r²SCAN+rVV10 with HSE06 band edges predicts that C vacancy in C4H2Cl2N4O2 (C2/c) (site 8f at 0.11 0.43 0.12) has a number of unpaired electrons in the +1 charge state of 1, a number of unpaired electrons in the 0 charge state of 0.00, a number of unpaired electrons in the -1 charge state of 1 and a number of unpaired electrons in the -2 charge state of 0.00. r²SCAN with HSE06 band edges gives Cl on O's site in PbUO2(SeO3)2 (Pmc21) (site 4c at 0.35 0.35 0.61) a number of unpaired electrons in the +1 charge state of 0.00 and a number of unpaired electrons in the 0 charge state of 1. r²SCAN+rVV10 with HSE06 band edges gives arsenic on the aluminum site in Al₂As₄Sr₃ (C2/c, no. 15) a number of unpaired electrons in the +2 charge state of 0.00, a number of unpaired electrons in the +1 charge state of 1, a number of unpaired electrons in the 0 charge state of 0.00, a number of unpaired electrons in the -1 charge state of 1 and a number of unpaired electrons in the -2 charge state of 0.00. r²SCAN with HSE06 band edges gives a selenium vacancy in GaPS₃Se (P1, no. 1) a number of unpaired electrons in the +2 charge state of 0.00, a number of unpaired electrons in the +1 charge state of 1, a number of unpaired electrons in the 0 charge state of 0.00, a number of unpaired electrons in the -1 charge state of 1 and a number of unpaired electrons in the -2 charge state of 0.00. r²SCAN with HSE06 band edges predicts that a molybdenum substitutional on vanadium in α-zinc pyrovanadate (C2/c, no. 15) (remark: further charges may be stable) has a number of unpaired electrons in the +1 charge state of 0.00 and a number of unpaired electrons in the 0 charge state of 1. r²SCAN with HSE06 band edges predicts that Zn vacancy in chalcopyrite ZnSnP2 (I-42d) (remark: further charges may be stable) has a number of unpaired electrons in the +2 charge state of 0.00, a number of unpaired electrons in the +1 charge state of 1, a number of unpaired electrons in the 0 charge state of 0.00 and a number of unpaired electrons in the -2 charge state of 0.00. r²SCAN+rVV10 with HSE06 band edges predicts that a tellurium vacancy in Ba₄In₂Se₅Te₂ (P4/mbm, no. 127) (remark: further charges may be stable) has a number of unpaired electrons in the +2 charge state of 0.00, a number of unpaired electrons in the 0 charge state of 0.00, a number of unpaired electrons in the -1 charge state of 1 and a number of unpaired electrons in the -2 charge state of 0.00. r²SCAN with HSE06 band edges predicts that a magnesium vacancy in AgGaMg₂S₄ (I4̄2m, no. 121) has a number of unpaired electrons in the +2 charge state of 0.00, a number of unpaired electrons in the 0 charge state of 2, a number of unpaired electrons in the -1 charge state of 1 and a number of unpaired electrons in the -2 charge state of 0.00. r²SCAN with HSE06 band edges gives a manganese substitutional on titanium in N₂O₃Ti₃ (Cm, no. 8) (site at 0.73 0 0.89, multiplicity 2, Wyckoff letter a) (remark: further charges may be stable) a number of unpaired electrons in the +3 charge state of 0.00, a number of unpaired electrons in the +1 charge state of 2, a number of unpaired electrons in the 0 charge state of 3 and a number of unpaired electrons in the -1 charge state of 4. r²SCAN with HSE06 band edges predicts that Cr on Zn's site in LaYZn2As2O2 (P4mm) (remark: further charges may be stable) has a number of unpaired electrons in the +1 charge state of 3, a number of unpaired electrons in the 0 charge state of 4 and a number of unpaired electrons in the -1 charge state of 5. r²SCAN with HSE06 band edges predicts that an oxygen substitutional on fluorine in Al₃Cs₂F₁₂Li (R3̄m, no. 166) (18h position, fractional coordinates 0.13, 0.87, 0.18) has a number of unpaired electrons in the +1 charge state of 0.00, a number of unpaired electrons in the 0 charge state of 1 and a number of unpaired electrons in the -1 charge state of 0.00. r²SCAN with HSE06 band edges gives a lanthanum substitutional on calcium in Ca₂ClO₄V (Pbcm, no. 57) (4d site at (0.36, 0.53, 0.25)) (remark: further charges may be stable) a number of unpaired electrons in the +1 charge state of 0.00 and a number of unpaired electrons in the 0 charge state of 1. r²SCAN with HSE06 band edges gives a fluorine vacancy in BaFGaO₄Sr₂ (I4/mcm, no. 140) a number of unpaired electrons in the +1 charge state of 0.00, a number of unpaired electrons in the 0 charge state of 1 and a number of unpaired electrons in the -1 charge state of 0.00. r²SCAN with HSE06 band edges gives an aluminum substitutional on lead in octalithium plumbate (R3̄, no. 148) (remark: further charges may be stable) a number of unpaired electrons in the +1 charge state of 2, a number of unpaired electrons in the 0 charge state of 1 and a number of unpaired electrons in the -1 charge state of 0.00. r²SCAN with HSE06 band edges predicts that an oxygen vacancy in lanthanum pyrosilicate (P1, no. 1) (site at 0.64 0.04 0.01, multiplicity 1, Wyckoff letter a) (remark: further charges may be stable) has a number of unpaired electrons in the +2 charge state of 0.00, a number of unpaired electrons in the 0 charge state of 0.00 and a number of unpaired electrons in the -1 charge state of 1. r²SCAN with HSE06 band edges predicts that a lanthanum interstitial in CuLaS₂ (P2₁/c, no. 14) has a number of unpaired electrons in the +3 charge state of 0.00, a number of unpaired electrons in the +2 charge state of 1, a number of unpaired electrons in the +1 charge state of 0.00, a number of unpaired electrons in the 0 charge state of 1 and a number of unpaired electrons in the -1 charge state of 0.00. r²SCAN with HSE06 band edges predicts that P on Al's site in Ca3AlP3 (Pnma) has a number of unpaired electrons in the +2 charge state of 0.00, a number of unpaired electrons in the +1 charge state of 1, a number of unpaired electrons in the 0 charge state of 0.00, a number of unpaired electrons in the -1 charge state of 1 and a number of unpaired electrons in the -2 charge state of 0.00. r²SCAN with HSE06 band edges gives N on O's site in Ba2Hf3O8 (C2/m) (site 4i at 0.09 0 0.4) a number of unpaired electrons in the +3 charge state of 0.00, a number of unpaired electrons in the +2 charge state of 1, a number of unpaired electrons in the 0 charge state of 1 and a number of unpaired electrons in the -1 charge state of 0.00. r²SCAN with HSE06 band edges predicts that an aluminum substitutional on magnesium in Ag₂MgS₄Si (I4̄, no. 82) (remark: further charges may be stable) has a number of unpaired electrons in the +1 charge state of 0.00 and a number of unpaired electrons in the 0 charge state of 1. r²SCAN with HSE06 band edges predicts that zirconium on the zinc site in wurtsalt N₂ZnZr (P3m1, no. 156) (remark: further charges may be stable) has a number of unpaired electrons in the +2 charge state of 0.00 and a number of unpaired electrons in the +1 charge state of 1. r²SCAN with HSE06 band edges predicts that N on O's site in wurtzite BeO (P63mc) has a number of unpaired electrons in the +3 charge state of 0.00, a number of unpaired electrons in the +1 charge state of 2, a number of unpaired electrons in the 0 charge state of 1 and a number of unpaired electrons in the -1 charge state of 0.00. r²SCAN with HSE06 band edges predicts that a titanium vacancy in FePtSb₂Ti₂ (I4̄2d, no. 122) has a number of unpaired electrons in the +1 charge state of 3, a number of unpaired electrons in the 0 charge state of 4, a number of unpaired electrons in the -2 charge state of 2, a number of unpaired electrons in the -3 charge state of 1 and a number of unpaired electrons in the -4 charge state of 0.00. r²SCAN with HSE06 band edges predicts that lithium on the zinc site in LiZn(CO₃)(OH) (Pmn2₁, no. 31) (remark: further charges may be stable) has a number of unpaired electrons in the 0 charge state of 1 and a number of unpaired electrons in the -1 charge state of 0.00. r²SCAN with HSE06 band edges gives a tungsten substitutional on zirconium in tetragonal zirconium oxide (remark: further charges may be stable) a number of unpaired electrons in the +2 charge state of 0.00, a number of unpaired electrons in the +1 charge state of 1, a number of unpaired electrons in the 0 charge state of 2 and a number of unpaired electrons in the -4 charge state of 0.00. r²SCAN+rVV10 with HSE06 band edges predicts that S on Br's site in CsNb4Br11 (Pmma) (site 4j at 0.09 0.5 0.22) has a number of unpaired electrons in the +1 charge state of 0.00 and a number of unpaired electrons in the 0 charge state of 1. r²SCAN with HSE06 band edges gives a silicon substitutional on phosphorus in zinc-blende gallium(III) phosphide a number of unpaired electrons in the 0 charge state of 1 and a number of unpaired electrons in the -1 charge state of 0.00. r²SCAN with HSE06 band edges predicts that an oxygen interstitial in B₆Ba₂MgO₁₂ (R3̄, no. 148) (remark: further charges may be stable) has a number of unpaired electrons in the +2 charge state of 0.00, a number of unpaired electrons in the +1 charge state of 1, a number of unpaired electrons in the 0 charge state of 0.00 and a number of unpaired electrons in the -2 charge state of 0.00. r²SCAN with HSE06 band edges predicts that a fluorine substitutional on oxygen in LaNb₇O₁₂ (P2₁/c, no. 14) (site at 0 0 0, multiplicity 2, Wyckoff letter a) (remark: further charges may be stable) has a number of unpaired electrons in the +1 charge state of 0.00 and a number of unpaired electrons in the 0 charge state of 1. r²SCAN with HSE06 band edges gives scandium on the copper site in CuS₃ScSr (Cmcm, no. 63) (remark: further charges may be stable) a number of unpaired electrons in the +2 charge state of 0.00 and a number of unpaired electrons in the +1 charge state of 1. r²SCAN with HSE06 band edges predicts that Co on Al's site in CaAlSiO4F (C2/c) (remark: further charges may be stable) has a number of unpaired electrons in the +1 charge state of 1, a number of unpaired electrons in the 0 charge state of 0.00, a number of unpaired electrons in the -1 charge state of 3 and a number of unpaired electrons in the -2 charge state of 2. r²SCAN with HSE06 band edges predicts that rhodium on the strontium site in O₆RhSr₂Ta (I4/m, no. 87) has a number of unpaired electrons in the +1 charge state of 0.00, a number of unpaired electrons in the 0 charge state of 1 and a number of unpaired electrons in the -2 charge state of 1. r²SCAN with HSE06 band edges gives O vacancy in BaSb2O6 (P-31m) a number of unpaired electrons in the +2 charge state of 0.00, a number of unpaired electrons in the +1 charge state of 1, a number of unpaired electrons in the 0 charge state of 0.00, a number of unpaired electrons in the -1 charge state of 1 and a number of unpaired electrons in the -2 charge state of 0.00.